| Formula | Space group | Case | Theory | Remark | Magnetization M [μB per atom] |
|---|---|---|---|---|---|
| orthorhombic Mo₅TeO₁₆ | - | - | r2SCAN | - | 0.00 |
| VCu₇ | No. 225 | - | LDA | - | 0.33 |
| Ni(UO₂)₂(PO₄)₂·12H₂O | No. 2 | - | r2SCAN+U+rVV10 | - | 0.04 |
| Ni₂HfGa | No. 225 | - | r2SCAN | - | 0.00 |
| CdMnBr₄ | No. 166 | - | r2SCAN+U+rVV10 | - | 0.83 |
| Mg₃Hg₁₂WS₁₆ | No. 217 | - | r2SCAN+rVV10 | the magnetic order is undecided | 0.03 |
| MnCuGe | No. 216 | - | r2SCAN | - | 1.33 |
| CdInGaSnP₄ | No. 82 | - | HSE06 | - | 0.00 |
| ZnZrN2 | I41/amd | - | r2SCAN | - | 0.00 |
| Ba₃WN₄ | No. 61 | - | HSEsol | - | 0.00 |
| CuSO₄ | No. 82 | - | PBEsol+SOC | - | 0.17 |
| CoRh₄Al₅ | No. 123 | - | r2SCAN | - | 0.05 |
| Cs₃Fe₂S₄ | No. 62 | - | r2SCAN+rVV10 | - | 0.00 |
| BiAl₂S₄ | No. 126 | - | r2SCAN | - | 0.00 |
| Cs₄TlPb₂BiF₁₂ | No. 2 | - | PBE0 | - | 0.00 |
| Ba₂PtInO₆ | No. 225 | - | r2SCAN | - | 0.10 |
| Ni₂CoSe₄ | No. 12 | - | r2SCAN | - | 0.00 |
| Na3Ce2ScS6 | C2/m | - | r2SCAN | - | 0.17 |
| USn | No. 166 | +2.4% uniaxial strain along [0001] | SOGGA | - | 0.98 |
| Ge₂WSe₇ | No. 7 | - | r2SCAN | - | 0.00 |
| ZrCrGe | No. 139 | on the lattice of ZrVGe | BEEF-vdW | - | 0.07 |
| Ba2MoN2 | Pnma | - | r2SCAN | - | 0.00 |
| Ag₇MnF₁₂ | No. 2 | - | r2SCAN+U | - | 0.10 |
| YBCO-247 (Ba4Y2Cu7O15) | - | - | r2SCAN | - | 0.00 |
| CoNi₂Pd | No. 123 | - | PBEsol | - | 0.82 |
| Ba₃Ga₄O₉ | No. 2 | - | HSE06 | - | 0.00 |
| NiTeO₄ | No. 30 | - | r2SCAN+U | - | 0.00 |
| Co₂PdPtNi₈ | No. 12 | - | r2SCAN+rVV10 | - | 0.90 |
| FeMn₃Ni₃ | No. 1 | - | HSE06 | - | 0.14 |
| CuMoF₅ | No. 15 | - | r2SCAN+U | - | 0.00 |
| CoRhIn2O8 | P-1 | - | PBEsol | - | 0.15 |
| Li₂YAlS₄ | No. 121 | - | r2SCAN | - | 0.00 |